DFT results

Task: estimate the r²SCAN result for Y2Pd5Ga3 (Cmc21).
Answer: plasma frequency 3.12 eV, rms Fermi velocity 3.96 ×10⁵ m/s, resistivity times mean free path 22.9 ×10⁻¹⁶ Ω m², lowest plasma frequency 1.95 eV, highest plasma frequency 4.27 eV and resistivity times mean free path along best axis 12.3 ×10⁻¹⁶ Ω m²

Task: estimate the Meep, on r2SCAN result for LiSn4Se8 (F-43m).
Answer: wire-grid extinction ratio at 248 nm 43.1 dB and wire-grid transmittance at 248 nm 38 %

Q: What does r2SCAN+rVV10 give for SbTeSe (C2/m)?
A: The elastic constant (C44) is 26.5 GPa, the elastic constant (C55) is 19.8 GPa, the elastic constant (C66) is 9.8 GPa, the elastic constant (C15) is -9.2 GPa, the elastic constant (C25) is 5.4 GPa and the elastic constant (C35) is 3.5 GPa.

Task: estimate the r²SCAN result for CaMg2Ti2O7 (Imm2).
Answer: mean Bader basin volume (Ca) 12.6 Å³, mean Bader basin volume (Mg) 4.5 Å³, mean Bader basin volume (Ti) 6.9 Å³ and mean Bader basin volume (O) 13.8 Å³

Task: estimate the r²SCAN result for Mg3Ga4 (Immm).
Answer: resistivity times mean free path along worst axis 12.6 ×10⁻¹⁶ Ω m²

Q: What does r2SCAN-L give for Yb2Sc2O (P4/mmm) (under 8 GPa pressure)?
A: The density of states within about 0.2 eV of the Fermi level is 1.198 states/eV per atom.

Task: estimate the r2SCAN+rVV10, corrected for spin-orbit coupling result for RbPb2Cl5 (P21/c).
Answer: formation energy -1.6 eV per atom

Q: What does r2SCAN+D3(BJ) give for TaW3S7Se (Cm)?
A: The lattice constant a is 25.36 Å, the lattice constant b is 3.225 Å and the lattice constant c is 5.588 Å.

Task: estimate the r2SCAN+rVV10 result for Pm-3m Pd3Sn(110) on Pnma Sr3GeO(100) (remark: this method failed a lab check: work of separation).
Answer: work of separation 2.21 J/m²

Q: What does r2SCAN+rVV10 give for TaO2(100) [P42/mnm] on HfO2(110) [Fm-3m], coincidence cell 3 (remark: this method failed a lab check: work of separation)?
A: The work of separation is 1.91 J/m².

Q: What does r²SCAN give for a (0001)-oriented CdGeO3 ilmenite surface (Cd termination above 3 O, from the bulk band edges)?
A: The surface ionization energy is 5.8 eV.

Task: estimate the r²SCAN result for a (111)-oriented L12 FePd3 surface (FePd3 termination above FePd3).
Answer: moment within spheres of topmost atoms (Fe) 3.55 μB and moment within spheres of topmost atoms (Pd) 0.31 μB

Task: estimate the GGA-PBEsol result for HfNiAuAl (P-3m1).
Answer: formation energy -0.6 eV per atom

Task: estimate the r2SCAN+rVV10 result for PtBr3 (R-3).
Answer: electron effective mass 3.30 electron masses

Task: estimate the r²SCAN result for interstitial O at the C49-TiSi2(010)/Si0.5Ge0.5(001) interface (1.62×10¹⁴ atoms/cm²) (remark: another sort of site lies lower; an idealized interface; this method failed its lab check).
Answer: segregation energy (from the interior of Si0.5Ge0.5) -0.45 eV, segregation energy (from the interior of C49-TiSi2) -2.76 eV, partition energy (inside C49-TiSi2 less inside Si0.5Ge0.5) 2.30 eV and shift of the electron barrier (doped less clean) 0.03 eV

Q: What does r2SCAN+rVV10 give for K5AuO2 (Cmcm)?
A: The mean Bader charge (K) is 0.76 e, the mean Bader charge (Au) is -0.87 e and the mean Bader charge (O) is -1.47 e.

Task: estimate the r²SCAN result for Ti2InN MAX phase.
Answer: colour CIELAB (L*) 79, colour CIELAB (a*) -3, colour CIELAB (b*) 4 and colour CIELAB (C*) 5

Q: What does r²SCAN give for MgAg2TiSe4 (I-4)?
A: The mean electronic relative permittivity is 7.315 and the long-wavelength refractive index (mean over directions) is 2.705.

Task: estimate the r2SCAN+U result for MnSb2O6Se (C2/c).
Answer: sizes of spin moments (with spin-orbit coupling, Mn) 4.11 μB

Q: What does r²SCAN give for Na4Er3InO8 (R-3m)?
A: The distance to the next valence band is 0.00 eV.

Task: estimate the r²SCAN result for Ca3Ag8Bi (R3m).
Answer: reflectance (450 nm) 58 %, reflectance (550 nm) 60 %, reflectance (633 nm) 65 % and reflectance (650 nm) 66 %

Q: What does TASK give for Ge2ZrTiO8 (Imm2)?
A: The calculated smallest direct gap is 2.704 eV.

Task: estimate the r²SCAN result for Zr3Ir2PdAl3 (P-62m).
Answer: nearest neighbours (Pd–Al) 2.56 Å, nearest neighbours (Ir–Al) 2.71 Å and nearest neighbours (Zr–Ir) 2.79 Å

Task: estimate the r²SCAN result for Ni14CuZn (Amm2).
Answer: states at the Fermi level 1.05 per eV per atom